{"formula": "CdZnSe2", "sg": "P-4m2, No. 115", "xc": "DFT (PBEsol)", "cell volume V [Å³]": 100.7, "number of formula units Z": 1}
{"formula": "TiZr2TaO8", "sg": "C2/m, No. 12", "xc": "DFT (PBEsol)", "unit cell volume (Z = 2) [Å³]": 287.3, "volume per atom [Å³]": 11.97}
{"formula": "La2ThBe3Si3", "sg": "P63/mmc", "xc": "r²SCAN+rVV10", "cell volume V (Z = 2) [Å³]": 358.0}
{"formula": "ordered In0.5Ga0.5Sb", "sg": "P3m1, No. 156", "xc": "DFT (PBEsol)", "volume of the conventional unit cell [Å³]": 125.8, "number of atoms in the cell": 4, "volume per atom [Å³]": 31.46}
{"formula": "WN", "sg": "P6_3mc, No. 186", "xc": "PET-OMat-S (machine-learned potential)", "volume of the conventional unit cell [Å³]": 47.79, "number of formula units Z": 2, "volume per atom [Å³]": 11.95}
{"formula": "3C-SiC", "sg": "F-43m, No. 216", "xc": "WC", "conventional cell volume (8 atoms) [Å³]": 82.52}
{"formula": "Ni2Co6PtIr", "sg": "Pm, No. 6", "xc": "HSEsol", "conventional cell volume [Å³]": 121.6, "number of formula units Z": 1}
{"formula": "Al2BiLaO6", "sg": "P4/mmm, No. 123", "xc": "DFT (PBE)", "volume of the conventional unit cell (10 atoms) [Å³]": 110.9}
{"formula": "InNaF4", "sg": "P1, No. 1", "xc": "DFT (r2SCAN)", "volume of the conventional unit cell (18 atoms) [Å³]": 200.5}
{"formula": "BSCl", "sg": "P21/m", "xc": "rev-vdW-DF2", "volume of the unit cell [Å³]": 110.7, "number of formula units Z": 2}
{"formula": "TaScMg2O6", "sg": "Pmm2, No. 25", "xc": "DFT-LDA", "remark": "doubtful: it relaxed to a cell whose proportions differ from the given one's by over 8%", "unit cell volume (10 atoms) [Å³]": 126.4}
{"formula": "NbTaBaO6", "sg": "P-31m, No. 162", "xc": "DFT (PBE)", "conventional cell volume [Å³]": 287.3, "number of formula units Z": 2}
{"formula": "Bi2InSbS2Te4", "sg": "Pm", "xc": "DFT-LDA", "unit cell volume [Å³]": 289.8, "number of atoms in the cell": 10}
{"formula": "TiBa2O4", "sg": "I4/mmm, No. 139", "xc": "rigid-ion Morse (force field)", "volume of the conventional unit cell [Å³]": 214.3, "number of formula units Z": 2, "volume per atom [Å³]": 15.31}
{"formula": "ordered Ga0.7Al0.3", "sg": "C2/m, No. 12", "xc": "DFT (PBEsol)", "cell volume V (20 atoms) [Å³]": 342.0}
{"formula": "K3AuS2", "sg": "R32", "xc": "DFT-LDA", "unit cell volume (hexagonal axes, 18 atoms) [Å³]": 664.0}
{"formula": "BiSnCs5P2", "sg": "P2_1/c, No. 14", "xc": "r²SCAN+rVV10", "unit-cell volume (Z = 4) [Å³]": 1466, "volume per atom [Å³]": 40.72}
{"formula": "ScAcTeO6", "sg": "P312, No. 149", "xc": "SevenNet-0+D3(BJ) (machine-learned potential)", "unit cell volume [Å³]": 133.8, "number of formula units Z": 1}
{"formula": "Sb2OSe2", "sg": "P4/nmm, No. 129", "xc": "r²SCAN+rVV10", "unit cell volume [Å³]": 220.3, "number of formula units Z": 2}
{"formula": "C4H17N2O12P3Zn2", "sg": "Pc, No. 7", "xc": "r²SCAN+rVV10", "volume of the unit cell (Z = 2) [Å³]": 716.8}
{"formula": "K", "sg": "R-3m", "xc": "SevenNet-l3i5 (machine-learned potential)", "unit cell volume (hexagonal axes) [Å³]": 674.9, "number of atoms in the cell": 9}
{"formula": "Ti3VN5", "sg": "Cm", "xc": "DFT (r2SCAN)", "unit cell volume [Å³]": 180.2, "number of atoms in the cell": 18}
{"formula": "SnGe2O3", "sg": "P4/mmm, No. 123", "xc": "DFT (PBEsol)", "cell volume V [Å³]": 158.8, "number of atoms in the cell": 12}
{"formula": "FeRu2TiC", "sg": "C2/m, No. 12", "xc": "PET-OMat-S (machine-learned potential)", "cell volume V (10 atoms) [Å³]": 121.6}
{"formula": "Ga2Be4Th5Ge2Si3", "sg": "Cmcm, No. 63", "xc": "DFT (r2SCAN)", "volume of the conventional unit cell [Å³]": 1250, "number of atoms in the cell": 64}
{"formula": "TiGdO3Cl", "sg": "C2/m, No. 12", "xc": "DFT (r2SCAN)", "cell volume [Å³]": 366.2, "number of atoms in the cell": 24}
{"formula": "CoCrMn7", "sg": "Fmm2, No. 42", "xc": "MEAM (force field)", "unit cell volume [Å³]": 440.3, "number of formula units Z": 4, "volume per atom [Å³]": 12.23}
{"formula": "NiIr5", "sg": "P4/mmm, No. 123", "xc": "DFT (r2SCAN)", "unit cell volume (Z = 1) [Å³]": 81.65}
{"formula": "CrMgO4", "sg": "Cmcm, No. 63", "xc": "r²SCAN+rVV10", "unit cell volume (Z = 4) [Å³]": 284.4, "volume per atom [Å³]": 11.85}
{"formula": "KAgBr2", "sg": "P-3m1", "xc": "DFT-LDA", "unit cell volume [Å³]": 106.7, "number of atoms in the cell": 4}
{"formula": "Ta2S5", "sg": "Cmmm, No. 65", "xc": "MACE-MPA-0 (machine-learned potential)", "unit cell volume [Å³]": 347.7, "number of formula units Z": 2, "volume per atom [Å³]": 24.84}
{"formula": "Co2MgO3", "sg": "C2/m, No. 12", "xc": "rigid-ion Morse (force field)", "cell volume [Å³]": 229.0, "number of atoms in the cell": 24}